Cr on the Cd site in hexagonal CdTe was studied in r2SCAN+rVV10 with HSE06 band edges, where its ZPL energy for electron capture by the +1 charge state equals 1.27 eV, its relaxation energy for electron capture in charge state +1 equals 0.16 eV, its ⟨ħω⟩ (e⁻ capture, initial q = +1) equals 15 meV, its lower bound on the Huang–Rhys factor S for electron capture in charge state +1 equals 10.5, its classical barrier for nonradiative electron capture in the +1 charge state equals 1.91 eV and its peak emission energy E_em for electron capture at charge +1 (if radiative) equals 1.11 eV.